{"formula": "CrIr5", "sg": "P4/mmm", "xc": "PET-OMat-S (machine-learned potential)", "volume of the unit cell (6 atoms) [Å³]": 84.46, "volume per atom [Å³]": 14.08}
{"formula": "Bi2O2Se", "sg": "I4/mmm", "xc": "MS0", "volume of the unit cell (10 atoms) [Å³]": 185.7, "volume per atom [Å³]": 18.57}